Calculated properties

PBEsol gives Sc3Cu2AuSi3 in Amm2, orthorhombic a conventional cell volume of 281.5 Å³ and a number of formula units Z of 2. MACE-MPA-0 (machine-learned potential) predicts that ZrTa8AlC6 in P-6m2, hexagonal has a unit cell volume (16 atoms) of 209.7 Å³ and a volume per atom of 13.11 Å³. PBEsol gives Cd7S5Se2 in C2/m, monoclinic a volume of the conventional unit cell (28 atoms) of 571.6 Å³. MACE-MPA-0 (machine-learned potential) predicts that NbTiO4 in P4/mmm, tetragonal has a conventional cell volume of 61.21 Å³ and a number of formula units Z of 1. PET-OMAD-S (machine-learned potential) predicts that C15 TaV2 in Fd-3m has a unit cell volume (Z = 8) of 350.1 Å³. PBEsol gives BaPtZn3 in Cmc21 a cell volume V of 419.9 Å³, a number of atoms in the cell of 20 and a volume per atom of 20.99 Å³. PBEsol predicts that Cu2ZnSiS2Se2 in C2 has a cell volume V (Z = 2) of 304.9 Å³ and a volume per atom of 19.05 Å³. r2SCAN gives Sr2NbMoO6 in P4/mbm a volume of the conventional unit cell (20 atoms) of 258.2 Å³ and a volume per atom of 12.91 Å³. r2SCAN predicts that BaTiP2S8 in P-3, trigonal has a cell volume V of 266.4 Å³, a number of formula units Z of 1 and a volume per atom of 22.20 Å³. MACE-MPA-0 (machine-learned potential) predicts that BaZnAlSi2 in I-4m2, tetragonal (remark: doubtful: it relaxed to a cell whose proportions differ from the given one's by over 8%) has a unit-cell volume of 217.4 Å³, a number of atoms in the cell of 10 and a volume per atom of 21.74 Å³. r2SCAN predicts that SrSnS2 in Pm, monoclinic has a unit cell volume (4 atoms) of 103.8 Å³. SOGGA11 predicts that TaVCo in Ima2, orthorhombic has a unit cell volume (Z = 4) of 176.4 Å³.